Computed values

Crystal & Space group & Functional & MLIP-relaxed volume (no DFT relaxation) [Å³ per atom] & MLIP formation energy (MLIP-relaxed structure, no DFT relaxation) [eV per atom] & MLP-predicted formation energy with respect to competing phases for a structure relaxed by the MLP only, without DFT [meV atom⁻¹] \\
\hline
Ag$_2$Ru$_2$O$_7$ & Fd$\bar{3}$m & a learned potential, on a structure that the potential relaxed and DFT didn't & 11.40 & -0.571 & 49 \\
LiGe$_2$ & F$\bar{4}$3m & a learned potential, on a structure that the potential relaxed and DFT didn't & 19.44 & 0.039 & 230 \\